Calculated properties

Compound	Space group	System	Method	Remark	Result
Ca4AsSbO	I4mm, #107	+1.6% biaxial (100) strain at constant perpendicular cell length	PBEsol+D3	-	strain energy per atom 4.797 meV atom⁻¹; average in-plane normal stress (+ tensile, − compressive) 1.972 GPa
MgZnHg2Te4	I-42m, #121	+3% biaxial (001) strain at constant perpendicular cell length	MACE-MPA-0 (machine-learned potential)	-	strain energy per atom 14.85 meV atom⁻¹; average in-plane normal stress (+ tensile, − compressive) 2.173 GPa
o-hafnium oxide	Pca21, #29	-1% (100) biaxial strain	GGA-PBEsol	-	strain energy per atom 2.940 meV atom⁻¹; average in-plane normal stress (+ tensile, − compressive) -4.264 GPa
BSi2As	I-42d, #122	+1% (100) biaxial strain	DFT-LDA	-	strain energy per atom 2.126 meV atom⁻¹; average in-plane normal stress (+ tensile, − compressive) 2.157 GPa
AlN	R3m	-0.8% uniaxial strain along [0001]	GGA-PBEsol	-	strain energy per atom 0.818 meV atom⁻¹; uniaxial stress (tension positive) -3.059 GPa
RuO2	P42/mnm	+1.5% uniaxial strain along [100]	GFN1-xTB (tight binding)	-	strain energy per atom 1.005 meV atom⁻¹; uniaxial stress (tension positive) 1.907 GPa
Ag7Cu	R-3m, #166	-3% biaxial (0001) strain at constant perpendicular cell length	GGA-PBEsol	doubtful	strain energy per atom 28.80 meV atom⁻¹
FePd8Cu2	C2/m, #12	-1% (001) biaxial strain	MACE-MPA-0 (machine-learned potential)	-	strain energy per atom 2.236 meV atom⁻¹; average in-plane normal stress (+ tensile, − compressive) -2.478 GPa
SnGe	P-3m1, #164	+1.6% (0001) biaxial strain	SevenNet-0 (machine-learned potential)	-	strain energy per atom 2.213 meV atom⁻¹; average in-plane normal stress (+ tensile, − compressive) 0.753 GPa
Zn2GeSiN4	I-42m, #121	-3% [001] uniaxial strain, lateral dimensions fixed	optB86b-vdW	-	strain energy per atom 9.267 meV atom⁻¹; uniaxial stress (tension positive) -8.967 GPa
CdSbO2F	P21/m	-2% uniaxial strain along [010]	SevenNet-l3i5+D3(BJ) (machine-learned potential)	-	strain energy per atom 1.670 meV atom⁻¹; uniaxial stress (tension positive) -1.677 GPa
Y2Ge2O7 (yttrium pyrogermanate)	C2/m, #12	+2% biaxial (001) strain at constant perpendicular cell length	CHGNet 0.3.0+D3(BJ) (machine-learned potential)	-	strain energy per atom 9.170 meV atom⁻¹; average in-plane normal stress (+ tensile, − compressive) 4.978 GPa
AgAuGa2Se4	I-4, #82	+2.25% [100] uniaxial strain, lateral dimensions fixed	GGA-PBEsol	-	strain energy per atom 3.056 meV atom⁻¹; uniaxial stress (tension positive) 1.815 GPa
Sc4ZrN5	I4/m, #87	+1% (100) biaxial strain	PET-MAD-S 1.6 (machine-learned potential)	-	strain energy per atom 3.308 meV atom⁻¹; average in-plane normal stress (+ tensile, − compressive) 4.576 GPa
B19 TiAu	Pmma, #51	+1.5% (001) biaxial strain	PET-OMat-S (machine-learned potential)	-	strain energy per atom 4.333 meV atom⁻¹; average in-plane normal stress (+ tensile, − compressive) 2.678 GPa
TaNbCo2Si2	P-4m2, #115	+1.5% biaxial (001) strain at constant perpendicular cell length	r2SCAN meta-GGA	-	strain energy per atom 9.961 meV atom⁻¹; average in-plane normal stress (+ tensile, − compressive) 7.037 GPa
tetragonal palladium oxide	P42/mmc, #131	[001] axis strained uniaxially by +1%	DFT-LDA	-	strain energy per atom 0.697 meV atom⁻¹; uniaxial stress (tension positive) 1.982 GPa
NiSi2	Fm-3m	+1.2% biaxial strain in the (111) plane	GFN1-xTB (tight binding)	-	strain energy per atom 1.652 meV atom⁻¹; average in-plane normal stress (+ tensile, − compressive) 1.353 GPa
MgCN2 (magnesium cyanamide)	R-3m, #166	+2% (11-20) biaxial strain	PET-MAD-S 1.6 (machine-learned potential)	-	strain energy per atom 7.425 meV atom⁻¹; average in-plane normal stress (+ tensile, − compressive) 5.325 GPa
NaLiGeTeO6	R3	+1% biaxial strain in the (0001) plane	PET-MAD-S 1.6 (machine-learned potential)	-	strain energy per atom 2.486 meV atom⁻¹; average in-plane normal stress (+ tensile, − compressive) 3.366 GPa
PtIn2GeO6	R3	+3.6% uniaxial strain along [0001], other dimensions held	GGA-PBEsol	-	strain energy per atom 8.022 meV atom⁻¹; uniaxial stress (tension positive) 6.452 GPa
InAl2NAs2	I-4m2	+1% biaxial strain in the (001) plane	r2SCAN meta-GGA	-	strain energy per atom 1.657 meV atom⁻¹; average in-plane normal stress (+ tensile, − compressive) 1.400 GPa
Lu2AlNbO7	Cm, #8	+1.6% (001) biaxial strain	GGA-PBEsol	-	strain energy per atom 4.116 meV atom⁻¹; average in-plane normal stress (+ tensile, − compressive) 3.079 GPa
ZrSe3 (zirconium triselenide)	P21/m, #11	[010] axis strained uniaxially by -1%	r2SCAN+D3(BJ)	-	strain energy per atom 0.955 meV atom⁻¹; uniaxial stress (tension positive) -1.283 GPa
In3AsS3	Cm, #8	[001] axis strained uniaxially by +4.5%	r2SCAN+D4	-	strain energy per atom 8.429 meV atom⁻¹; uniaxial stress (tension positive) 2.181 GPa
NbP2	C2/m	-0.5% biaxial strain in the (001) plane	SCAN+rVV10	-	strain energy per atom 0.874 meV atom⁻¹; average in-plane normal stress (+ tensile, − compressive) -1.633 GPa
Hf2SnGeO8	I-4m2, #119	[110]–[001] shear strain: +2.25%	PET-OMAD-S+D3(BJ) (machine-learned potential)	-	strain energy per atom 1.303 meV atom⁻¹; shear stress 1.554 GPa
Sc2S2Te	Immm	+1.5% biaxial strain in the (100) plane	PET-OMAD-S (machine-learned potential)	-	strain energy per atom 3.798 meV atom⁻¹; average in-plane normal stress (+ tensile, − compressive) 1.637 GPa
hexagonal-diamond germanium	-	+1.5% (11-20) biaxial strain	Tersoff (force field)	-	strain energy per atom 5.409 meV atom⁻¹; average in-plane normal stress (+ tensile, − compressive) 2.483 GPa
ZrTe5 (zirconium pentatelluride)	Cmcm, #63	[001] axis strained uniaxially by -1.5%	r2SCAN+D3(BJ)	-	strain energy per atom 1.654 meV atom⁻¹; uniaxial stress (tension positive) -1.029 GPa
Zn2AlBiO6	R3	-2% biaxial strain in the (11-20) plane	GGA-PBEsol	-	strain energy per atom 7.259 meV atom⁻¹; average in-plane normal stress (+ tensile, − compressive) -5.541 GPa
ilmenite-type zinc metasilicate	-	-1% (10-10) biaxial strain	GGA-PBEsol	-	strain energy per atom 2.365 meV atom⁻¹; average in-plane normal stress (+ tensile, − compressive) -3.917 GPa